{"compound": "YGa3N4", "space_group": "Cm, No. 8", "method": "the RPA on the bulk modulus (on r2SCAN's orbitals)", "bulk modulus in the random-phase approximation [GPa]": 156.8}
{"compound": "CuPt-ordered Ga0.5Al0.5As", "method": "the RPA on the bulk modulus (on r2SCAN's orbitals)", "bulk modulus in the random-phase approximation [GPa]": 73.7}
{"compound": "Ti3NbC", "space_group": "C2/m, No. 12", "method": "the RPA on the bulk modulus (on r2SCAN's orbitals)", "bulk modulus in the random-phase approximation [GPa]": 151}